Simulation summary

We ran r²SCAN+rVV10 on CrNb2Te2Se4 (space group P1) and found that its nearest-neighbour Nb–Se distance is 2.59 Å and its nearest-neighbour Cr–Te distance is 2.69 Å.
When PtIn (space group No. 12) is calculated with r²SCAN, the free-carrier plasma frequency is 4.90 eV, the rms band velocity at the Fermi level is 7.14 ×10⁵ m/s, the product of resistivity and mean free path is 15.9 ×10⁻¹⁶ Ω m², the lowest Drude plasma frequency is 3.32 eV, the maximum plasma frequency is 6.38 eV and the best-axis ρλ is 10.2 ×10⁻¹⁶ Ω m².
We ran r²SCAN+U+rVV10 on Cs2CrCl5 (space group P4/mmm) and found that its conduction-band effective mass is 1.00 mₑ.
We ran r²SCAN with HSE06 band edges on Cu on Be's site in zinc-blende BeSe (space group F-43m) (in the growth that favours it most) (remark: further charges may be stable) and found that its formation energy with the Fermi level at midgap is 0.19 eV.
When Nb$_{3}$Fe$_{7}$CoAl (space group No. 156) is calculated with r²SCAN, the EFG tensor eigenvalue V$_{zz}$ for Co is -7.86 ×10²¹ V/m², the electric field gradient asymmetry η at the cobalt nucleus is 0.00, the magnitude of the Co quadrupole coupling constant is 79.8 MHz, the highest Co NQR frequency is 17.1 MHz, the EFG tensor eigenvalue V$_{zz}$ for Al is -0.17 ×10²¹ V/m² and the electric field gradient asymmetry η at the aluminum nucleus is 0.00.
We ran r²SCAN+U shifted to the HSE06 gap on Ca$_{2}$CoSbO$_{6}$ (space group No. 14) and found that its E$_{onset}$ (direct absorption, α = 1/μm) is 3.08 eV, its calculated optical absorption onset relative to E$_{g}$ is 0.21 eV, its E$_{onset}$ (direct absorption, α = 10/μm) is 3.28 eV, its direct absorption coefficient at 589 nm is 0.00 per μm and its η$_{max}$ of an ideal 0.5 μm thick solar cell (direct transitions only) is 4.1 %.
When Fe$_{6}$GaSi (space group No. 166) is calculated with PET-OMat-S (machine-learned potential), the bulk modulus K is 164 GPa.
When C36H44 (space group P-1) is calculated with r²SCAN+rVV10, the shear modulus G is 6.9 GPa, the Young's modulus of elasticity is 17.9 GPa, the Poisson coefficient is 0.29, the mass per unit volume is 1.24 g/cm3, the bulk modulus (K) is 13.3 GPa and the universal elastic anisotropy (A$_{U}$) is 2.9.
We ran HSE06 on a chlorine-on-oxygen substitution ($\mathrm{Cl_{O}}$) in V$_{2}$O$_{3}$(SeO$_{3}$)$_{2}$ (space group No. 14) (Wyck. 4e, frac. coords [0.06, 0.54, 0.84]) (remark: further charges may be stable) and found that its (+1/0) thermodynamic transition level above the valence band edge is 2.06 eV and its (+1/0) thermodynamic transition level below the conduction band edge is 1.25 eV.
When C$_{10}$H$_{14}$Cu$_{2}$N$_{4}$O$_{8}$ (space group No. 2) is calculated with r²SCAN+rVV10 shifted to the HSE06 gap, the long-wavelength limit of the optical refractive index n$_{∞}$ is 1.71, the high-frequency dielectric constant is 2.94, the optical constant n at 589 nm is 1.75, the long-wavelength Δn is 0.269, the 589 nm birefringence is 0.301 and the reciprocal dispersive power is 32.
When HgZnSe2 (space group Pnma) is calculated with r²SCAN+rVV10, the conduction-band effective mass is 0.16 mₑ.
We ran PBEsol+D3(BJ) on Ba$_{2}$SrS$_{3}$ (space group No. 164) and found that its bulk modulus K is 55 GPa.